## triclinic RhOSe (P-1)
r2SCAN+rVV10 results
heat of formation: -0.7 eV/atom

## tetragonal MgBeGe2As4 (I-4)
B3LYP results
heat of formation: -0.3 eV/atom

## tetragonal ordered Rb0.5K0.5CuF4 (I-4)
r2SCAN meta-GGA results
heat of formation: -2.1 eV/atom

## Ta2Ni4Ir3Se (I4/mmm)
r2SCAN+rVV10 results
heat of formation: -0.5 eV/atom

## YTiAsO6 (P312)
r2SCAN+U+rVV10 results
heat of formation: -2.8 eV/atom

## tetragonal GaPH4Cl4 (I41/a)
r2SCAN+rVV10 results
heat of formation: -0.8 eV/atom

## monoclinic ScInSe3 (P21/m)
r2SCAN+rVV10 results
heat of formation: -1.3 eV/atom

## hexagonal Mn3Co (P-6m2)
DFT (PBEsol) results
heat of formation: 0.0 eV/atom